{"formula": "Hg4TeSeS2", "sg": "I-42m", "xc": "r2SCAN+rVV10", "volume of the unit cell [Å³]": 457.4, "number of formula units Z": 2}
{"formula": "SmCuAl3", "sg": "I4mm", "xc": "r2SCAN", "volume of the unit cell (10 atoms) [Å³]": 184.8, "volume per atom [Å³]": 18.48}
{"formula": "CaMn2PAs", "sg": "I4mm", "xc": "MACE-MPA-0 (machine-learned potential)", "remark": "doubtful: it relaxed to a cell whose proportions differ from the given one's by over 8%", "volume of the unit cell (10 atoms) [Å³]": 167.7, "volume per atom [Å³]": 16.77}
{"formula": "Hf4BN3", "sg": "Pm-3m", "xc": "r2SCAN", "volume of the unit cell (8 atoms) [Å³]": 96.80}